According to HSE06 hybrid DFT, triclinic Sc2Te5O13 [P-1] has a high-frequency dielectric constant of 4.37, an index of refraction of 2.09, a Δn of 0.094, a reflectivity below the band gap of 0.124 and an electronic polarizability of 35.3 Å³ per formula unit. According to r2SCAN meta-GGA, orthorhombic NiScPa2S5 [Cmc21] has a N(EF) with SOC of 0.61 per eV per atom. According to r²SCAN shifted to the HSE06 gap+SOC, BaBiTe2F [P4/nmm] has a refractive index n (λ → ∞) of 5.15, a high-frequency dielectric constant of 26.6, a Δn (long-wavelength limit) of 2.565, a birefringence (λ = 589 nm) of 1.810 and a photon energy at which the direct absorption coefficient reaches 1 μm⁻¹ of 0.58 eV. According to HSE06 hybrid DFT, orthorhombic Ba3InSb3 [Cmce] has a calculated Eg^dir of 0.70 eV and a calculated Eg (with SOC) of 0.51 eV. According to r2SCAN meta-GGA, La5Pb3P [P63/mcm] has a fraction of incident sunlight absorbed by an opaque specimen of 54 %, a daylight transmittance of a 10 nm film of 27 %, a spectral width of the hyperbolic regime of 0.00 eV and an average imaginary part of the interband relative permittivity (800–2500 nm) of 22. According to HSE06+SOC, orthorhombic Li2BaSi [Pmmn] has a 300 K intrinsic carrier concentration of 5.5e+19 cm⁻³, a 600 K intrinsic carrier concentration of 8.5e+19 cm⁻³ and a 900 K intrinsic carrier concentration of 1.2e+20 cm⁻³. At the r2SCAN meta-GGA level, monoclinic Ca8AuIn2 [C2/m] (remark: metallic, and in good metals electrons carry most of the heat) shows a bulk-to-shear modulus ratio of 1.71, a vl of 3.80 km s⁻¹, a shear sound velocity of 2.18 km s⁻¹, an average sound speed v_avg of 2.42 km s⁻¹, a TD of 226 K and a minimum lattice thermal conductivity κ_min of 0.45 W/m·K. According to DFT (PBEsol), AgAlIn2 [Amm2] (remark: without LO-TO splitting) has a highest optical phonon frequency at Γ of 267 cm^-1. According to r2SCAN meta-GGA, a monoclinic LaPO4(001) slab [P21/c] (top layer O, then 2 O) has an energy of occupied surface states above the valence band maximum of 0.31 eV, an energy of the lowest unoccupied surface state below the CBM of 0.13 eV and an azimuthally averaged tensile surface stress of 1.7 N/m. At the r2SCAN meta-GGA level, monoclinic RhAuSb4 [P21/c] shows a ρλ along the worst axis of 56.2 ×10⁻¹⁶ Ω m². According to r2SCAN meta-GGA, triclinic SrC2 [P-1] has a calculated direct gap Eg,dir of 2.886 eV. At the r²SCAN with HSE06 band edges level, an aluminum dopant on a zinc site in orthorhombic ZnGaON [Pca21] (reservoirs: phases into which the host would decompose) shows a ΔEf(q = +1) with the Fermi energy at the VBM of -1.38 eV and a ΔEf(q = 0) with the Fermi energy at the VBM of 1.27 eV. At the r2SCAN meta-GGA level, the 119Sn Mössbauer spectrum of cubic MgRhIrSn [F-43m] shows a δIS (Sn, rel. to CaSnO3 or SnO2) of 1.10 mm/s and a quadrupole splitting ΔEQ of Sn of 0.00 mm/s. According to r2SCAN meta-GGA, rhombohedral BaAgAl2 [R-3m] has an electronic density of states near the Fermi level (within about 0.2 eV) of 0.739 states/eV per atom and an average Fermi velocity of 4.377 10⁵ m/s. According to r2SCAN meta-GGA, trigonal LaAlSi2 [P-3m1] has a R(450 nm) of 48 %, a R(550 nm) of 43 %, a R(633 nm) of 48 % and a R(650 nm) of 49 %. According to r2SCAN meta-GGA, rhombohedral Ti2NbCd2N2 [R3m] has a density of 7.51 g/cm^3, a ΔE vs. competing phases of 88 meV/atom, a cohesive energy of 4.96 eV per atom and a DOS(EF) of 0.63 per eV per atom. According to r2SCAN meta-GGA, Ba2ZrNbO6 [R3] has a volume of 15.1 Å3/atom. At the HSE06+D3(BJ) level, triclinic Te2O3F2 [P-1] (remark: without LO-TO splitting) shows a highest optical phonon frequency at Γ of 764 cm^-1. According to r²SCAN+rVV10, rhombohedral TlAc2PaS6 [R3] has a shortest Pa–S bond length of 2.65 Å, a shortest Ac–S bond length of 2.93 Å and a shortest Tl–S bond length of 3.03 Å. At the optPBE-vdW level, hexagonal YTeH [P63/mmc] (remark: without LO-TO splitting) shows a highest optical phonon frequency at Γ of 902 cm^-1. According to r²SCAN+SOC, holes in rock-salt SrTe [Fm-3m] has a Seebeck coefficient α for a doping density of 1e+18/cm³ at 900 K of 616 uV/K, a Seebeck coefficient α for a doping density of 1e+19/cm³ at 900 K of 418 uV/K, a Seebeck coefficient α for a doping density of 1e+20/cm³ at 900 K of 228 uV/K and a Seebeck coefficient α for a doping density of 1e+21/cm³ at 900 K of 87 uV/K. At the r²SCAN with HSE06 band edges level, a strontium vacancy in tetragonal double perovskite Sr2GaSbO6 shows a full width at half maximum of the emission band at 300 K for electron capture at charge -1 of 0.63 eV. At the r²SCAN+rVV10 with HSE06 band edges level, the orthorhombic Sc2S3 (001)/cubic MgTe2 (110) interface shows a valence band offset ΔEv (positive if lower in MgTe2) of -1.14 eV and a conduction band offset ΔEc (positive if lower in MgTe2) of -0.95 eV. At the r2SCAN meta-GGA level, Hf2WFe5B2 [P4/mbm] shows an electronic DOS at the Fermi energy of 0.093 per eV per atom. At the r²SCAN+rVV10 level, orthorhombic Ca4BiAsN [Cmcm] shows a heat of formation of -1.16 eV per atom. According to r2SCAN meta-GGA, pyrochlore Pb2Rh2O7 has a 2p-projected electron count per O site in the occupied bands of 4.8 and an oxygen 2p band centre (filled states only, valence band top at zero) of -3.81 eV. At the r2SCAN meta-GGA level, orthorhombic MoCo2Ir [Amm2] shows a volume of 12.7 Å3/atom. According to HSE06 hybrid DFT, tetragonal Nb5Ru [P4/mmm] has an electronic density of states near the Fermi level (within about 0.2 eV) of 0.671 states/eV per atom. According to r²SCAN+U+rVV10, triclinic C12H24Cl2N4NiO18Sr2 [P-1] has an in-plane hole effective mass of 9.7 m_e, a mh* (DOS) of 6.5 m_e, a VB effective density of states at 300 K of 4.2e+20 cm⁻³, a separation of the two highest valence bands in the VBM spin channel of 0.39 eV and an E_VBM − E_VBM(opposite spin) of 0.43 eV. According to HSE06+SOC, mobile holes (h⁺) in tetragonal CuAlS2 [P-4m2] has a Seebeck coefficient α for a doping density of 1e+18/cm³ at 300 K of 570 uV/K, a Seebeck coefficient α for a doping density of 1e+19/cm³ at 300 K of 374 uV/K, a Seebeck coefficient α for a doping density of 1e+20/cm³ at 300 K of 189 uV/K and a Seebeck coefficient α for a doping density of 1e+21/cm³ at 300 K of 69 uV/K. At the r2SCAN meta-GGA level, ScWN3 [R3c] shows a heat of formation of -1.10 eV per atom. At the B1WC level, rhombohedral SrUO4 [R-3m] shows a calculated direct gap Eg,dir of 3.789 eV.